Computed values

r2SCAN predicts that K3SeF7 in P4/mbm has a minimum Se–F interatomic distance of 1.94 Å and a minimum K–F interatomic distance of 2.62 Å. r2SCAN gives Ba5RhAu in C2/c a minimum Ba–Rh interatomic distance of 2.86 Å and a minimum Ba–Au interatomic distance of 3.16 Å. r2SCAN gives W4Cr5 in I4/mmm a minimum W–Cr interatomic distance of 2.61 Å and a smallest chromium–chromium separation d_min of 2.62 Å. r2SCAN predicts that EuCoAs2 in Cmcm has a minimum Co–As interatomic distance of 2.27 Å and a minimum Eu–As interatomic distance of 3.12 Å. r2SCAN gives Cu2GaAl2 in Pmmn a minimum Cu–Al interatomic distance of 2.47 Å and a minimum Cu–Ga interatomic distance of 2.47 Å. r2SCAN+rVV10 predicts that CsCl3 in Pnma has a smallest chlorine–chlorine separation d_min of 2.20 Å and a minimum Cs–Cl interatomic distance of 3.38 Å. r2SCAN gives AuSe2 in Pma2 a smallest selenium–selenium separation d_min of 2.42 Å and a minimum Au–Se interatomic distance of 2.47 Å. r2SCAN+rVV10 predicts that FrRbAg2Te2 in P-3m1 has a minimum Ag–Te interatomic distance of 2.78 Å, a minimum Rb–Ag interatomic distance of 3.74 Å and a minimum Fr–Te interatomic distance of 3.97 Å. r2SCAN+rVV10 predicts that Ba2TeBr2F in Ibam has a minimum Ba–F interatomic distance of 2.68 Å, a smallest tellurium–tellurium separation d_min of 3.08 Å and a minimum Ba–Br interatomic distance of 3.24 Å. r2SCAN+rVV10 predicts that CaLaAuTe3 in Cmcm has a minimum Au–Te interatomic distance of 2.76 Å, a minimum La–Te interatomic distance of 3.21 Å and a minimum Ca–Te interatomic distance of 3.24 Å. r2SCAN+U+rVV10 predicts that Cu3CdCl8 in C2/m has a minimum Cu–Cl interatomic distance of 2.29 Å and a minimum Cd–Cl interatomic distance of 2.53 Å. r2SCAN gives Zr2TiPtN in P4/mmm a minimum Ti–N interatomic distance of 2.02 Å, a minimum Zr–N interatomic distance of 2.22 Å and a minimum Zr–Pt interatomic distance of 3.01 Å. r2SCAN gives Mn2Cu4InSn in R-3m a minimum Mn–Cu interatomic distance of 2.66 Å, a minimum Cu–In interatomic distance of 2.67 Å and a minimum Cu–Sn interatomic distance of 2.68 Å. r2SCAN predicts that UPd5Al2 in I4/mmm has a minimum Pd–Al interatomic distance of 2.56 Å and a minimum U–Pd interatomic distance of 2.94 Å. r2SCAN+U gives RbFeCl3·2H2O in Pcca a minimum O–H interatomic distance of 0.98 Å, a minimum Fe–O interatomic distance of 2.11 Å, a minimum H–Cl interatomic distance of 2.17 Å, a minimum Fe–Cl interatomic distance of 2.50 Å and a minimum Rb–Cl interatomic distance of 3.38 Å. r2SCAN gives CeCuNpS4 in P21/m a minimum Cu–S interatomic distance of 2.24 Å, a minimum Np–S interatomic distance of 2.80 Å and a minimum Ce–S interatomic distance of 2.82 Å.